Within PBEsol, GaZn₂NaTe₄ (I-42m) (temperature: 300) is found to have a largest eigenvalue of the κl tensor at 300 K (Peierls–Boltzmann equation, DFT-PBEsol) of 1.30 W m⁻¹ K⁻¹, an average κL at 300 K without isotope scattering (PBEsol, phonon BTE) of 1.19 W m⁻¹ K⁻¹, a relative contribution of four-phonon processes to the scattering of heat-carrying modes at 300 K, from the Boltzmann transport equation with the PBEsol functional of 23.0 %, a PBEsol BTE phonon MFP at 50% thermal conductivity accumulation at 300 K of 8.3 nm, a PBEsol lattice thermal conductivity κa at T = 300 K from the Peierls–Boltzmann equation of 1.30 W m⁻¹ K⁻¹ and a BTE-calculated LTC parallel to the b axis at 300 K using the PBEsol functional of 1.30 W m⁻¹ K⁻¹.

Within PBEsol, Ga₂TeSe₂ (I4₁md) (temperature: 300) is found to have a largest eigenvalue of the κl tensor at 300 K (Peierls–Boltzmann equation, DFT-PBEsol) of 1.68 W m⁻¹ K⁻¹, an average κL at 300 K without isotope scattering (PBEsol, phonon BTE) of 1.63 W m⁻¹ K⁻¹, a relative contribution of four-phonon processes to the scattering of heat-carrying modes at 300 K, from the Boltzmann transport equation with the PBEsol functional of 20.5 %, a PBEsol BTE phonon MFP at 50% thermal conductivity accumulation at 300 K of 74.1 nm, a PBEsol lattice thermal conductivity κa at T = 300 K from the Peierls–Boltzmann equation of 1.68 W m⁻¹ K⁻¹ and a BTE-calculated LTC parallel to the b axis at 300 K using the PBEsol functional of 1.68 W m⁻¹ K⁻¹.

Within PBEsol, Ba3TaAs3O (Pnma) (temperature: 300) is found to have a largest eigenvalue of the κl tensor at 300 K (Peierls–Boltzmann equation, DFT-PBEsol) of 2.26 W m⁻¹ K⁻¹, an average κL at 300 K without isotope scattering (PBEsol, phonon BTE) of 1.82 W m⁻¹ K⁻¹, a relative contribution of four-phonon processes to the scattering of heat-carrying modes at 300 K, from the Boltzmann transport equation with the PBEsol functional of 6.0 %, a PBEsol BTE phonon MFP at 50% thermal conductivity accumulation at 300 K of 20.9 nm, a PBEsol lattice thermal conductivity κa at T = 300 K from the Peierls–Boltzmann equation of 2.26 W m⁻¹ K⁻¹ and a BTE-calculated LTC parallel to the b axis at 300 K using the PBEsol functional of 1.95 W m⁻¹ K⁻¹.